At the DFT (PBEsol) level, calcium titanium oxide (CaTiO₃) in R3̄, no. 148 shows a unit-cell volume (hexagonal axes, 30 atoms) of 359.5 Å³.

According to hybrid DFT (HSE06), NbW₂Rh₃Al₆ intermetallic in Cmmm, no. 65 has a unit-cell volume of 345.4 Å³ and a number of atoms in the cell of 24.